Computed values

Q: What does r2SCAN give for BaZnSb2O5 (I-4c2)?
A: The average volume per atom is 19.5 Å³ per atom.

Task: estimate the r2SCAN result for Na3LiCuTeO6 (C2).
Answer: effective mass of holes at 2° to the a-axis 6.7 m0 and effective mass of holes in the b direction 34 m0

Q: What does r²SCAN+rVV10 give for K3NaBr4 (Cmmm)?
A: The occupation n_3p per K atom is 6.0, the band center ε_3p − E_VBM of occupied K states is -11.42 eV, the occupation n_4p per Br atom is 5.8 and the band center ε_4p − E_VBM of occupied Br states is -0.58 eV.

Q: What does r2SCAN give for Zr4O5N2 (P1)?
A: The C44 is 112 GPa, the C55 is 134 GPa, the C66 is 133 GPa, the C14 is -2.9 GPa, the C15 is -3.0 GPa and the C16 is -1.1 GPa.

Task: estimate the rev-vdW-DF2 result for Hf2TiSSe5 (P3m1) (+1% (0001) biaxial strain).
Answer: electronic DOS in a window of about ±0.2 eV centered on the Fermi energy 0.135 states/eV per atom, ΔE vs. the undeformed cell 1.784 meV per atom and ⟨σ_∥⟩ (tension positive) 1.302 GPa

Task: estimate the SevenNet-l3i5 (machine-learned potential) result for a neutral C vacancy (next to 6 V) in NbVC (P3m1) (36-atom cell, from the pure elements).
Answer: E_f 2.27 eV

Q: What does HSE06 give for KBa4GaAs2Te3 (P2_1/c)?
A: The calculated smallest direct gap is 1.96 eV and the calculated band-gap energy (incl. SOC) is 1.82 eV.

Task: estimate the r²SCAN+U result for BaCo2(AsO4)2 (P-1).
Answer: Co NQCC (absolute value) 54.3 MHz, position of the highest-frequency peak in the cobalt NQR spectrum 11.5 MHz, V_zz(As) 4.18 ×10²¹ V/m², As-site field-gradient asymmetry parameter 0.04, As NQCC (absolute value) 31.4 MHz and position of the highest-frequency peak in the arsenic NQR spectrum 15.7 MHz

Task: estimate the r²SCAN+rVV10 result for Mg2Ga2Te2S3 (P-3m1).
Answer: G-modulus 22.7 GPa, modulus of elasticity 56.5 GPa, Poisson's ratio (μ) 0.25, theoretical density 4.16 g/cm^3, bulk modulus of elasticity 34.4 GPa and universal elastic anisotropy index 1.1

Task: estimate the HISS result for the (001) surface of Sr2CuP2O8 (C2/m) (18.8 Å film) (remark: not the ground state).
Answer: calculated bandgap 4.70 eV

Q: What does r2SCAN give for Ca4Tl3Sn (P4/mmm)?
A: The average Bader volume of Ca is 15.6 Å³, the average Bader volume of Tl is 41.4 Å³ and the average Bader volume of Sn is 42.7 Å³.

Task: estimate the r²SCAN with HSE06 band edges result for a Sc self-interstitial (Sc_i) in B-type Sc2O3.
Answer: zero-phonon line for hole capture in charge state +2 3.80 eV, reorganization energy for hole capture by the q = +2 defect 0.78 eV, mean phonon energy E_ph for capture of a hole by the +2 charge state 74 meV, S (Huang–Rhys, lower bound) for h⁺ capture at q = +2 10.6 and free-to-bound emission peak (radiative hole capture, initial q = +2) 3.02 eV

Q: What does r²SCAN+rVV10 with HSE06 band edges give for Br on Se's site in CsAs2Se3 (Pnma) (site 4c at 0.09 0.25 0.59)?
A: The zero-phonon line for hole capture in charge state 0 is 1.16 eV, the reorganization energy for hole capture by the q = 0 defect is 0.43 eV, the mean phonon energy E_ph for capture of a hole by the 0 charge state is 13 meV, the S (Huang–Rhys, lower bound) for h⁺ capture at q = 0 is 34.2, the ΔE_b (classical, nonradiative hole capture, q = 0) is 0.31 eV and the free-to-bound emission peak (radiative hole capture, initial q = 0) is 0.73 eV.

Q: What does r²SCAN+U give for MnSnO3 (R3c) (600 K)?
A: The frequency at which the normalised accumulated lattice thermal conductivity for 100 nm crystallites reaches 50% is 89 cm⁻¹ and the frequency at which the normalised accumulated lattice thermal conductivity for 100 nm crystallites reaches 90% is 241 cm⁻¹.

Q: What does GW (G0W0 from r²SCAN) give for YF3 (Pm-3m)?
A: The calculated smallest direct gap is 12.10 eV, the VBM quasiparticle weight Z is 0.80, the quasiparticle residue at the bottom of the conduction band is 0.91, the calculated band-gap energy (incl. SOC) is 11.67 eV and the calculated minimum direct band gap with spin-orbit coupling is 12.07 eV.

Q: What does r2SCAN give for Pt7Zn3 (C2/m)?
A: The average Bader volume of Pt is 16.7 Å³ and the average Bader volume of Zn is 9.9 Å³.